C2H4K2N2O5 (P21/c), K vacancy, site 4e at 0.19 0.74 0.22, in equilibrium with the phases into which the crystal would decompose; r2SCAN+rVV10 with HSE06 band edges (remark: further charges may be stable); formation energy with the Fermi level at midgap: 0.91 eV
CdPb₃SSeTe₂ (No. 69); PET-OMAD-S (machine-learned potential); volume: 30 A^3/atom
BaAu₂SiS₄ (No. 23); r2SCAN with spin–orbit coupling; undoped electrical conductivity over relaxation time along the a axis at 600 K: 4.6e-05 ×10¹⁸ per Ω m s; undoped electrical conductivity over relaxation time along the a axis at 900 K: 0.0033 ×10¹⁸ per Ω m s; σ_bb/τ at zero doping and T = 600 K: 5.8e-05 ×10¹⁸ per Ω m s; σ_bb/τ at zero doping and T = 900 K: 0.0039 ×10¹⁸ per Ω m s; intrinsic σ/τ along c at 600 K: 4.7e-05 ×10¹⁸ per Ω m s; intrinsic σ/τ along c at 900 K: 0.0033 ×10¹⁸ per Ω m s
GaSb–In₀.₃₇₅Al₀.₆₂₅As₀.₆₈₇₅Sb₀.₃₁₂₅ heterointerface grown on GaSb(001); HSE06 with spin–orbit coupling; ΔE_c (In₀.₃₇₅Al₀.₆₂₅As₀.₆₈₇₅Sb₀.₃₁₂₅ relative to GaSb): -0.0457 eV; ΔE_v (GaSb relative to In₀.₃₇₅Al₀.₆₂₅As₀.₆₈₇₅Sb₀.₃₁₂₅): 0.533 eV; calculated band gap E_g of GaSb: 0.589 eV; calculated band gap E_g of In₀.₃₇₅Al₀.₆₂₅As₀.₆₈₇₅Sb₀.₃₁₂₅: 1.08 eV
K₃NaTl₂I₆ (No. 12); r2SCAN+rVV10; average volume of potassium atoms by Bader partitioning: 22.8 Å^3; average volume of sodium atoms by Bader partitioning: 11.0 Å^3; average volume of thallium atoms by Bader partitioning: 33.6 Å^3; average volume of iodine atoms by Bader partitioning: 57.8 Å^3
interfacial As occupying the Si site in the C54-TiSi₂(111)/Si(001) contact, incorporated dose: 1.12x10^14 at/cm2; DFT-r2SCAN (remark: an idealized interface; this method failed its lab check); segregation energy from bulk Si: -0.85 eV; energy change on moving the dopant from bulk C54-phase TiSi₂ to the interface: -0.35 eV; ΔE(Si → C54-TiSi₂) for the dopant, bulk to bulk: -0.50 eV; Δφ_Bn, doped minus clean interface: 0.01 eV
CaAu₂GeSe₄ (No. 23); r2SCAN with spin–orbit coupling (remark: The undoped crystal's own electrons and holes change the coefficient by 10 μV/K or more up to 10¹⁸ per cm³ at 900 K, and the second set's often at heavier doping and lower temperature too. Those values hang on the gap, and on giving electrons and holes the same relaxation time. r2SCAN usually makes a gap too narrow. HSE06 gives these bands a gap of 1.52 eV); intrinsic S_aa(600 K): -655 uV/K; intrinsic S_aa(900 K): -436 uV/K; intrinsic Seebeck coefficient along the b axis at 600 K: -82 uV/K; intrinsic Seebeck coefficient along the b axis at 900 K: -40 uV/K; intrinsic S_cc(600 K): 118 uV/K; intrinsic S_cc(900 K): 108 uV/K
ordered MoSe₀.₅S₁.₅ (No. 156), at T = 600 K; r2SCAN+rVV10; median mean free path of heat carriers: 69 nm; thermal-conductivity-weighted median phonon group velocity: 3.4 km s⁻¹; median lifetime of heat-carrying phonons: 16 ps